Calculated properties

Compound	Symmetry	Theory	Remark	Result
Ba2SrTi3O9	Cm	rigid-ion Morse (force field)	doubtful	volume of the unit cell (Z = 2) 377.2 Å³; volume per atom 12.57 Å³
In3N2As	Imm2	PET-OMAD-S (machine-learned potential)	-	volume of the unit cell 227.1 Å³; number of formula units Z 2
Ba4Mg3Cd	P4/mmm	r²SCAN	-	volume of the unit cell 326.8 Å³; number of atoms in the cell 8; volume per atom 40.85 Å³
TlPb2Se3	Immm	r²SCAN+rVV10	-	volume of the unit cell 340.1 Å³; number of formula units Z 2